Within PET-OMAD-S (machine-learned potential), PbSi7C8 (F-43m) is found to have a unit cell volume of 717.2 Å³ and a number of formula units Z of 4. Within PBEsol+D3(BJ)-ATM, cinnabar-type mercury monoxide is found to have a unit cell volume of 94.09 Å³ and a number of formula units Z of 3. Within PET-OMat-S (machine-learned potential), nickel trialuminide (P-1) is found to have a unit cell volume (Z = 1) of 56.58 Å³ and a volume per atom of 14.14 Å³. CoCu$_2$SiTe$_4$ (I-42m) was studied in DFT-PBEsol (remark: not the ground state), where its unit cell volume equals 395.6 Å³, its number of formula units Z equals 2 and its volume per atom equals 24.72 Å³. CuZn$_3$O$_4$ (Pm-3m) was studied in r²SCAN+D3(BJ), where its unit cell volume (Z = 1) equals 75.76 Å³. Within PET-OMat-S (machine-learned potential), Al$_9$CuAg$_2$ (P4/mmm) is found to have a unit cell volume of 195.4 Å³ and a number of atoms in the cell of 12. sodium iodate (R3m) was studied in vdW-DF3-opt2, where its unit cell volume (hexagonal axes) equals 257.5 Å³ and its number of formula units Z equals 3. Within PET-OMat-S (machine-learned potential), Al$_2$Zn$_3$Pd$_3$ (Pmm2) is found to have a unit cell volume of 118.3 Å³, a number of formula units Z of 1 and a volume per atom of 14.79 Å³.